{"compound": "hexagonal IrMn3", "space_group": "#194", "method": "r²SCAN", "isochoric heat capacity CV at T = 50 K [J/(mol K)]": 24.8, "isochoric heat capacity CV at T = 100 K [J/(mol K)]": 61.6, "isochoric heat capacity CV at T = 200 K [J/(mol K)]": 87.2, "isochoric heat capacity CV at T = 298 K [J/(mol K)]": 93.6, "isochoric heat capacity CV at T = 600 K [J/(mol K)]": 98.4, "isochoric heat capacity CV at T = 1000 K [J/(mol K)]": 99.2}
{"compound": "tetragonal K2O12SrV4", "space_group": "#125", "method": "r²SCAN", "isochoric heat capacity CV at T = 50 K [J/(mol K)]": 89, "isochoric heat capacity CV at T = 100 K [J/(mol K)]": 192, "isochoric heat capacity CV at T = 200 K [J/(mol K)]": 300, "isochoric heat capacity CV at T = 298 K [J/(mol K)]": 355, "isochoric heat capacity CV at T = 600 K [J/(mol K)]": 429, "isochoric heat capacity CV at T = 1000 K [J/(mol K)]": 456}